Computed values

Q: What does GGA-PBE give for ordered Ga₀.₂₅Al₀.₇₅N (Pm)?
A: The volume of the conventional unit cell (8 atoms) is 87.53 Å³.

Task: estimate the r2SCAN+rVV10 result for Zn3As2Se6 (I-43m).
Answer: volume of the conventional unit cell 1166 Å³ and number of atoms in the cell 44

Task: estimate the r2SCAN+D3(BJ)-ATM result for TiMo2Zr6N3 (C2/m).
Answer: volume of the conventional unit cell (Z = 2) 399.3 Å³ and volume per atom 16.64 Å³

Q: What does GGA-PBE give for W₂Al (P4₂/mnm)?
A: The volume of the conventional unit cell (30 atoms) is 462.2 Å³ and the volume per atom is 15.41 Å³.

Task: estimate the SevenNet-l3i5+D3(BJ) (machine-learned potential) result for LiAgCl2 (I-42d).
Answer: volume of the conventional unit cell 358.9 Å³ and number of formula units Z 4

Q: What does r²SCAN give for HgNi₃O₆ (C2/m)?
A: The volume of the conventional unit cell (20 atoms) is 244.4 Å³.

Task: estimate the r2SCAN+SOC result for Ta₂Nb₄CN₂ (C2).
Answer: volume of the conventional unit cell (18 atoms) 243.8 Å³ and volume per atom 13.55 Å³

Q: What does GGA-PBEsol give for B2 PdAl (Pm3̄m)?
A: The volume of the conventional unit cell (2 atoms) is 28.20 Å³ and the volume per atom is 14.10 Å³.

Q: What does r²SCAN give for Cd₂Si₂P₃As (C2)?
A: The volume of the conventional unit cell is 350.0 Å³ and the number of formula units Z is 2.

Q: What does r²SCAN give for Ba₄LaO₅ (I4)?
A: The volume of the conventional unit cell (20 atoms) is 405.8 Å³.

Q: What does GGA-PBE give for GaAl3O6 (R32)?
A: The volume of the conventional unit cell (hexagonal axes, 60 atoms) is 545.6 Å³ and the volume per atom is 9.094 Å³.

Q: What does GGA-PBEsol give for Y6Ga2N (Fm-3m)?
A: The volume of the conventional unit cell is 832.8 Å³, the number of formula units Z is 4 and the volume per atom is 23.13 Å³.

Q: What does r²SCAN give for ScTiTaO₆ (P4₂nm)?
A: The volume of the conventional unit cell (18 atoms) is 204.1 Å³.

Q: What does GGA-PBEsol give for PbZnSe2 (R-3m)?
A: The volume of the conventional unit cell (hexagonal axes) is 275.5 Å³ and the number of formula units Z is 3.

Q: What does r²SCAN give for Zr₃Ta₆PbSnC₇ (P3m1)?
A: The volume of the conventional unit cell is 259.0 Å³ and the number of atoms in the cell is 18.

Q: What does GGA-PBE give for Cu2AlGaO4 (P-3m1)?
A: The volume of the conventional unit cell (8 atoms) is 86.73 Å³ and the volume per atom is 10.84 Å³.

Q: What does optB86b-vdW give for CsCuS₆ (P1̄)?
A: The volume of the conventional unit cell (32 atoms) is 794.2 Å³.

Task: estimate the r²SCAN result for HfTaSi (P4/nmm).
Answer: volume of the conventional unit cell (6 atoms) 106.2 Å³ and volume per atom 17.70 Å³

Task: estimate the vdW-DF3-opt1 result for Al₄Te₄BrClI₂ (P1).
Answer: volume of the conventional unit cell (12 atoms) 409.0 Å³

Q: What does r²SCAN give for Ti₂W (C2/m)?
A: The volume of the conventional unit cell is 199.2 Å³ and the number of atoms in the cell is 12.

Task: estimate the PET-OMat-S (machine-learned potential) result for Ti₃Co₂Ga₃ (P6̄2m).
Answer: volume of the conventional unit cell (8 atoms) 115.9 Å³ and volume per atom 14.49 Å³

Q: What does PBEsol+D3(BJ) give for Ga3BP4 (I-42m)?
A: The volume of the conventional unit cell (32 atoms) is 561.0 Å³ and the volume per atom is 17.53 Å³.

Q: What does r²SCAN give for Cu₂ZnSbS₄ (I4̄2m)?
A: The volume of the conventional unit cell is 326.9 Å³ and the number of atoms in the cell is 16.

Q: What does PET-OMat-S (machine-learned potential) give for MnCoAlSn (F4̄3m)?
A: The volume of the conventional unit cell is 243.0 Å³, the number of formula units Z is 4 and the volume per atom is 15.18 Å³.

Task: estimate the SevenNet-l3i5 (machine-learned potential) result for Pt₄NiCu₅ (C2/m).
Answer: volume of the conventional unit cell 265.8 Å³, number of formula units Z 2 and volume per atom 13.29 Å³

Task: estimate the r²SCAN result for barium zincate (BaZnO₂) (Cmcm).
Answer: volume of the conventional unit cell (16 atoms) 247.8 Å³

Task: estimate the r²SCAN result for β′-AgCd.
Answer: volume of the conventional unit cell 37.30 Å³, number of atoms in the cell 2 and volume per atom 18.65 Å³

Q: What does GGA-PBE give for ordered In₀.₅Sc₀.₅N (P3m1)?
A: The volume of the conventional unit cell is 60.82 Å³ and the number of atoms in the cell is 4.

Q: What does r²SCAN give for Au₃Cu₇ (C2/m)?
A: The volume of the conventional unit cell is 268.1 Å³ and the number of formula units Z is 2.

Q: What does r2SCAN+D3(BJ) give for ordered InSe₀.₂₅S₀.₇₅ (P1)?
A: The volume of the conventional unit cell is 196.6 Å³ and the number of atoms in the cell is 8.

Task: estimate the GGA-PBE result for w-boron nitride.
Answer: volume of the conventional unit cell (Z = 2) 23.87 Å³

Task: estimate the optB88-vdW result for LiLu₄AlS₈ (F4̄3m).
Answer: volume of the conventional unit cell (56 atoms) 1278 Å³ and volume per atom 22.81 Å³